DFT results

* TaNi3 [Fmmm]: PET-OMAD-S (machine-learned potential) mean linear thermal expansion coefficient at 300 K 9.825 10⁻⁶/K, mean Grüneisen parameter at 300 K 2.041, heat capacity at constant pressure at 300 K 94.60 J/(mol K), entropy at 298.15 K 118.00 J/(mol K)
* cubic Sc3YS4 [Pm-3m, #221]: r2SCAN mean linear thermal expansion coefficient at 300 K 12.73 10⁻⁶/K, mean Grüneisen parameter at 300 K 1.937, heat capacity at constant pressure at 300 K 187.92 J/(mol K), entropy at 298.15 K 225.52 J/(mol K)